| Formula | Symmetry | Case | Functional | Remark | Result |
|---|---|---|---|---|---|
| In1 Mn1 Ni6 | No. 123 | - | r²SCAN | - | CIELAB lightness L* 84; CIELAB a* 1; CIELAB b* 4; chroma (C*ab) 4 |
| Na6 O6 Se1 | No. 148 | - | r²SCAN | - | average atomic basin volume of sodium from Bader analysis 8.9 Å^3; average atomic basin volume of selenium from Bader analysis 7.0 Å^3; average atomic basin volume of oxygen from Bader analysis 16.5 Å^3 |
| Ga1 O3 Sb1 | No. 148 | - | r2SCAN+rVV10 | - | 1L electron affinity 1.26 eV; layer thickness d (between outermost atomic centres) 4.07 Å; layer strain upon isolation from the bulk 0.0 %; bulk layer spacing d 6.75 Å; shortest interlayer contact distance d_min 3.94 Å |
| Ba2 Ge2 Mg1 O7 | No. 113 | - | r²SCAN | - | modulus of rigidity 37 GPa; modulus of elasticity in tension 96 GPa |
| Ba1 Ca1 Cd1 Sb2 | No. 36 | - | PET-MAD-S 1.6 (machine-learned potential) | - | lowest optical-branch frequency at the BZ center (negative for an imaginary mode) 52.52 1/cm; mean phonon thermal conductivity κph at a temperature of 300 K 1.482 W m-1 K-1; isotropic average of the lattice thermal conductivity tensor at 300 K in the absence of isotopic disorder 1.492 W m-1 K-1 |
| In2 Ir1 O6 | No. 136 | - | r²SCAN | - | energy above the hull (EAH) 62 meV atom⁻¹; atomization energy per atom 4.50 eV/atom; calculated density 7.79 g/cm^3; energy of formation including the spin-orbit interaction -1.301 eV/atom |
| Cu2HgSnSeS3 | Cm | Li on Hg's site | HSE | - | (0/1−) acceptor level above the valence band 0.05 eV; (0/1−) acceptor level below the conduction band 0.57 eV |
| C12H8CuIN4 | P-1 | - | r2SCAN+rVV10 | - | I quadrupolar coupling constant CQ (absolute value) 508 MHz; frequency of the uppermost I NQR line 148 MHz |
| Tl3UF7 | Cm | - | r2SCAN+U | - | heat of formation -2.88 eV/atom |
| Be2 Ge1 O4 | No. 7 | - | HSE | - | theoretical bandgap 6.08 eV |
| Ca8Mn6Ti2O23 | Pmm2 | - | r2SCAN+U | - | V/N 11.1 Å^3/atom |
| α-TeI | No. 2 | - | r2SCAN+rVV10 | - | electron band mass 0.31 m0 |
| Bi2O3 | R3 | (02-21) surface | r²SCAN | - | surface energy 0.47 J/m² |
| Cu2 Se2 Sr1 | No. 139 | - | r²SCAN | - | lowest optical-branch frequency at the BZ center (negative for an imaginary mode) 71.44 1/cm |
| GeO2 | P3121 | Hf migration by the interstitial mechanism, α-quartz, charge +4 | HSE | - | migration barrier Em in the [0 0 1] direction 1.11 eV |
| Lu3Si5/ZnSe(001) interface | - | - | r2SCAN with HSE06 band edges | this method failed a lab check: a barrier's change between two contacts on one III–V crystal; this method failed a lab check: a barrier's change between two nitrides or other such compounds on Si or Ge | electron Schottky barrier 0.961 eV; hole Schottky barrier 1.33 eV |
| interfacial indium impurity on silicon lattice sites, Ti5Si3(0001) on Si(111) | - | 2D concentration of 1.95×10¹⁴ atoms per cm² | r²SCAN | another sort of site lies lower; the contact is strongly strained; an idealized interface; this method failed its lab check | energy at the Ti site in bulk Ti5Si3 relative to the main interface site 0.57 eV |
| Al3 In1 P4 | No. 215 | magnesium dopant on an aluminum site, growth conditions most conducive to defect formation | r2SCAN with HSE06 band edges | further charges may be stable | defect formation enthalpy with the Fermi energy at midgap 0.48 eV |
| C8H12N4 | No. 2 | - | PBEsol+D3 | doubtful | harmonic average of the effective mass of holes over crystal directions 9.200 m0 |
| B6 Mn1 O18 Sr6 Y1 | No. 2 | - | r2SCAN+U | - | r.m.s. amplitude of vibration of oxygen parallel to the a axis at 298 K 0.095 Å; rms displacement of O along the b axis at 298 K 0.094 Å; r.m.s. amplitude of thermal vibration of O along the c-axis at T = 298 K 0.097 Å |
| Li4 O5 Te1 | No. 2 | - | r²SCAN | - | max. polar LO freq. 797 1/cm |
| Pd(111) bonded to NaCl(001) | - | - | r2SCAN+rVV10 | this method failed a lab check: a work of adhesion's change between two substrates | interfacial cleavage energy 0.58 J/m²; work of adhesion (capped at twice the metal surface energy) 0.58 J/m²; wetting angle 134 degrees |
| Cd1 F9 Mn2 Tl3 | No. 164 | - | r2SCAN+U shifted to the HSE06 gap | - | static index of refraction (electronic only) 1.77; high-frequency relative permittivity 3.14; index of refraction n for 589 nm light 1.80; static electronic birefringence 0.001; birefringence Δn at 589 nm 0.001; Abbe's number 33 |
| Ni1 Pt1 Ru1 Ta1 | No. 47 | - | r²SCAN | - | principal component of the electric field gradient at the tantalum site -4.36 ×10²¹ V/m²; Ta quadrupolar coupling constant CQ (absolute value) 334 MHz; frequency of the uppermost Ta NQR line 70.7 MHz; principal component of the electric field gradient at the nickel site 2.35 ×10²¹ V/m²; asymmetry parameter η of the Ni EFG tensor 0.85 |